First-principles data

monoclinic Fe3CoPt6 (P21/m) / DFT (r2SCAN) / mean Bader charge (Fe): 0.89 e / mean Bader charge (Co): 0.55 e / mean Bader charge (Pt): -0.54 e
MgZn2Cr3O8 (R-3m) / r²SCAN+U / mean Bader charge (Mg): 1.75 e / mean Bader charge (Zn): 1.35 e / mean Bader charge (Cr): 1.93 e / mean Bader charge (O): -1.28 e
tetragonal CaAg4Au4 (I4/mmm) / DFT (r2SCAN) / mean Bader charge (Ca): 1.40 e / mean Bader charge (Ag): 0.10 e / mean Bader charge (Au): -0.45 e
tetragonal BaPdAuGaSn (P4/nmm) / DFT (r2SCAN) / mean Bader charge (Ba): 1.31 e / mean Bader charge (Pd): -0.72 e / mean Bader charge (Au): -1.13 e / mean Bader charge (Ga): 0.32 e / mean Bader charge (Sn): 0.22 e
trigonal BaPdPuO6 (P-31c) / DFT (r2SCAN) / mean Bader charge (Ba): 1.70 e / mean Bader charge (Pd): 1.48 e / mean Bader charge (Pu): 2.64 e / mean Bader charge (O): -0.97 e
trigonal LiThPt2Ga2 (P-3m1) / DFT (r2SCAN) / mean Bader charge (Li): 0.86 e / mean Bader charge (Th): 2.00 e / mean Bader charge (Pt): -1.72 e / mean Bader charge (Ga): 0.29 e
rhombohedral SrAl3(BO3)4 (R32) / DFT (r2SCAN) / mean Bader charge (Sr): 1.65 e / mean Bader charge (Al): 2.61 e / mean Bader charge (B): 2.43 e / mean Bader charge (O): -1.60 e
tetragonal Cr2Rh9Zn (P4/mmm) / DFT (r2SCAN) / mean Bader charge (Cr): 1.04 e / mean Bader charge (Rh): -0.29 e / mean Bader charge (Zn): 0.52 e
triclinic C8H28Cl8N4O2Sn (P-1) / r²SCAN+rVV10 / mean Bader charge (N): -1.11 e / mean Bader charge (H): 0.28 e / mean Bader charge (Sn): 2.14 e / mean Bader charge (C): 0.27 e / mean Bader charge (O): -1.24 e / mean Bader charge (Cl): -0.66 e
orthorhombic Ba4In2O7 (Cmcm) / r²SCAN+rVV10 / mean Bader charge (Ba): 1.51 e / mean Bader charge (In): 1.86 e / mean Bader charge (O): -1.40 e
hexagonal Pt2NbGa (P63/mmc) / DFT (r2SCAN) / mean Bader charge (Pt): -1.14 e / mean Bader charge (Nb): 1.59 e / mean Bader charge (Ga): 0.68 e
tetragonal SrPt2Bi4 (P42/mnm) / r²SCAN+rVV10 / mean Bader charge (Sr): 1.43 e / mean Bader charge (Pt): -1.06 e / mean Bader charge (Bi): 0.17 e
orthorhombic Nb5Pt3 (Cmmm) / DFT (r2SCAN) / mean Bader charge (Nb): 0.82 e / mean Bader charge (Pt): -1.36 e
monoclinic MoCoNi4 (C2/m) / DFT (r2SCAN) / mean Bader charge (Mo): 0.70 e / mean Bader charge (Co): 0.12 e / mean Bader charge (Ni): -0.21 e
monoclinic C4H6MnN6O3 (P21/c) / r²SCAN+rVV10 / mean Bader charge (Mn): 1.61 e / mean Bader charge (C): 1.79 e / mean Bader charge (O): -1.25 e / mean Bader charge (N): -1.46 e / mean Bader charge (H): 0.63 e
CaTi2O4-type triiron tetraoxide / r²SCAN+U / mean Bader charge (Fe): 1.76 e / mean Bader charge (O): -1.32 e
tetragonal Sc2ZrPd3 (P4/mmm) / DFT (r2SCAN) / mean Bader charge (Sc): 1.59 e / mean Bader charge (Zr): 1.45 e / mean Bader charge (Pd): -1.55 e
orthorhombic SnO (tin(II) oxide) (P212121) / DFT (r2SCAN) / mean Bader charge (Sn): 1.32 e / mean Bader charge (O): -1.32 e
monoclinic La2Pt2Zn3 (C2/m) / DFT (r2SCAN) / mean Bader charge (La): 1.44 e / mean Bader charge (Pt): -1.43 e / mean Bader charge (Zn): -0.01 e
hexagonal Mg3IrGa3Ge2 (P-62m) / DFT (r2SCAN) / mean Bader charge (Mg): 1.61 e / mean Bader charge (Ir): -2.05 e / mean Bader charge (Ga): 0.16 e / mean Bader charge (Ge): -1.64 e
tetragonal TlBO2 (thallium(I) metaborate) (P41) / DFT (r2SCAN) / mean Bader charge (Tl): 0.74 e / mean Bader charge (B): 2.42 e / mean Bader charge (O): -1.58 e
monoclinic C16H14O2 (P21) / r²SCAN+rVV10 / mean Bader charge (C): 0.09 e / mean Bader charge (H): 0.07 e / mean Bader charge (O): -1.17 e
La2Au4Zn5 (Fmmm) / DFT (r2SCAN) / mean Bader charge (La): 1.61 e / mean Bader charge (Au): -0.99 e / mean Bader charge (Zn): 0.15 e
orthorhombic BaNi5Si2 (Immm) / DFT (r2SCAN) / mean Bader charge (Ba): 1.17 e / mean Bader charge (Ni): -0.34 e / mean Bader charge (Si): 0.27 e
monoclinic Sc6SbSe2S3 (C2/m) / DFT (r2SCAN) / mean Bader charge (Sc): 1.60 e / mean Bader charge (Sb): -1.58 e / mean Bader charge (Se): -1.44 e / mean Bader charge (S): -1.71 e
hexagonal SrMg3Cu2 (P6/mmm) / DFT (r2SCAN) / mean Bader charge (Sr): 1.31 e / mean Bader charge (Mg): 1.17 e / mean Bader charge (Cu): -2.40 e
gamma′-Fe4N (Pm-3m) / DFT (r2SCAN) / mean Bader charge (Fe): 0.39 e / mean Bader charge (N): -1.55 e
tetragonal HfNb2Mo3 (P4/mmm) / DFT (r2SCAN) / mean Bader charge (Hf): 1.06 e / mean Bader charge (Nb): 0.55 e / mean Bader charge (Mo): -0.72 e
Sc2CoAs (Amm2) / DFT (r2SCAN) / mean Bader charge (Sc): 1.51 e / mean Bader charge (Co): -1.34 e / mean Bader charge (As): -1.68 e
LuGaTeO6 (P312) / DFT (r2SCAN) / mean Bader charge (Lu): 2.33 e / mean Bader charge (Ga): 2.02 e / mean Bader charge (Te): 3.46 e / mean Bader charge (O): -1.30 e
orthorhombic LaCoN3 (Cmmm) / DFT (r2SCAN) / mean Bader charge (La): 1.85 e / mean Bader charge (Co): 0.78 e / mean Bader charge (N): -0.88 e
Cu2O3 (Cmmm) / DFT (r2SCAN) / mean Bader charge (Cu): 1.37 e / mean Bader charge (O): -0.91 e